Computed values

## 1T-TiS₂ in P-3m1
PBE+D3(BJ) results
unit cell volume: 53.72 Å³
number of formula units Z: 1

## Sr₂RhIr in Cm
r2SCAN+rVV10 results
unit cell volume (Z = 2): 261.1 Å³

## In₅Ga₂NSb₆ in R3m
DFT-PBEsol results
unit cell volume (hexagonal axes, Z = 3): 1262 Å³
volume per atom: 30.04 Å³

## Cr₂FeIr₆ in Fmmm
DFT (r2SCAN) results
unit cell volume (Z = 4): 490.7 Å³
volume per atom: 13.63 Å³

## HfZr5In3N3 in Cm
DFT-PBEsol results
unit cell volume (24 atoms): 406.8 Å³

## LuTaN2O in Fmmm
DFT (r2SCAN) results
unit cell volume (Z = 8): 482.2 Å³

## Sc₂Sb₂Se₃Te₃ in Cm
PBE+D3(BJ) results
unit cell volume: 550.1 Å³
number of formula units Z: 2

## Zn₆GaBi in R-3m
PET-OMat-S (machine-learned potential) results
unit cell volume (hexagonal axes): 453.7 Å³
number of atoms in the cell: 24
volume per atom: 18.90 Å³